DFT results

Within r2SCAN+rVV10, PdGeSe$_3$ (No. 12) is found to have a shear modulus G of 13.5 GPa, a tensile modulus of 34.6 GPa, a Poisson's ratio ν of 0.28, a volumetric mass density of 5.65 g/cm^3, a bulk modulus B of 22.4 GPa and an A$_U$ of 3.9.
Within r2SCAN+rVV10, P63/mmc C(0001) on I4/mmm PbF4(001) (remark: this method failed a lab check: work of separation) is found to have a work of separation W$_{sep}$ of 0.436 J m⁻².
Within r²SCAN, VWIr$_6$ (No. 123) is found to have an absorption cross section per unit volume of a small sphere in water from 400 to 700 nm of 6.7 μm²/μm³ and an absorption cross section per unit volume of a small sphere in water from 700 to 1350 nm of 2.6 μm²/μm³.
Within r²SCAN, Pu$_3$F$_8$ (No. 221) is found to have an absolute value of the spin moment μ$_S$ at the Pu site (SOC included) of 4.59 μ_B and a total spin moment (SOC included) of 15.59 μB per formula unit.
The O vacancy in Cu$_3$Ta$_7$O$_{19}$ (No. 176) (at (0, 0, 0.16) on a 4e lattice site) was studied in DD-RSH-CAM (remark: further charges may be stable), where its (2+/1+) thermodynamic transition level above the valence band edge equals 2.09 eV, its (2+/1+) thermodynamic transition level below the conduction band edge equals 1.27 eV, its (1+/0) thermodynamic transition level above the valence band edge equals 2.49 eV and its (1+/0) thermodynamic transition level below the conduction band edge equals 0.86 eV.
Within HSE06, Ca$_5$Nb$_4$O$_{15}$ (No. 164) is found to have a computed band gap E$_g$ of 4.0 eV.
orthorhombic Nd$_2$TiO$_5$ was studied in r²SCAN, where its total (electronic + ionic) dielectric constant equals 17.
C$_4$H$_4$ILiO$_5$ (No. 14) was studied in r2SCAN+rVV10 shifted to the HSE06 gap, where its n$_∞$ equals 1.75, its high-frequency relative permittivity equals 3.06, its n(589 nm) equals 1.80, its long-wavelength Δn equals 0.269, its birefringence at 589 nm equals 0.308 and its Abbe number V$_d$ equals 18.
V$_2$Au$_3$P$_3$ (No. 189) was studied in r2SCAN+rVV10, where its average volume per atom equals 16 Å³/atom.
SrMnF$_5$ (No. 15) was studied in r2SCAN + spin-orbit coupling, where its MAE density equals 0.58 MJ/m³ and its magnetocrystalline anisotropy energy equals 0.36 meV per magnetic atom.
Within HSE06 + spin-orbit coupling, holes in ScGaS3 (Pnma) is found to have a maximum S²σ/τ at 300 K of 12 ×10¹⁰ W/(m K² s), a maximum S²σ/τ at 600 K of 27 ×10¹⁰ W/(m K² s) and a maximum S²σ/τ at 900 K of 40 ×10¹⁰ W/(m K² s).
A N atom occupying an O lattice site in scheelite-type lutetium orthovanadate (No. 88) (under the most favorable growth conditions for the defect) was studied in r2SCAN with HSE06 band edges (remark: further charges may be stable), where its formation energy E$_f$ of the defect with charge +3 for a Fermi level at the top of the valence band equals -2.02 eV, its formation energy E$_f$ of the defect with charge +1 for a Fermi level at the top of the valence band equals 1.29 eV, its formation energy E$_f$ of the defect with charge 0 for a Fermi level at the top of the valence band equals 2.99 eV and its formation energy E$_f$ of the defect with charge -1 for a Fermi level at the top of the valence band equals 5.07 eV.
Within rev-vdW-DF2, Sc$_3$In$_2$GaN$_6$ (No. 164) (remark: doubtful: it includes the strain energy of another functional's geometry) is found to have a formation energy from the elements of -1.0 eV atom⁻¹.
Within r²SCAN, CaLaNi$_6$Pd$_2$B$_2$ (No. 191) is found to have an imaginary part of the interband dielectric function at 3 eV of 12 and an imaginary part of the interband dielectric function at 5 eV of 6.6.
Sc$_4$Ni$_3$Rh (No. 47) was studied in r²SCAN, where its 3d-projected electron count per Sc site in the occupied bands equals 1.9, its scandium 3d band centre (filled states only, Fermi level at zero) equals -2.32 eV, its 3d-projected electron count per Ni site in the occupied bands equals 8.9, its nickel 3d band centre (filled states only, Fermi level at zero) equals -2.07 eV, its 4d-projected electron count per Rh site in the occupied bands equals 8.4 and its rhodium 4d band centre (filled states only, Fermi level at zero) equals -2.97 eV.
P63/mcm Ta5N6(0001) on Im-3m W(111) was studied in r2SCAN+rVV10, where its work of separation W$_{sep}$ equals 3.66 J m⁻², its minimum distance across the interface d$_{min}$ equals 2.09 Å and its contact potential difference equals -0.273 eV.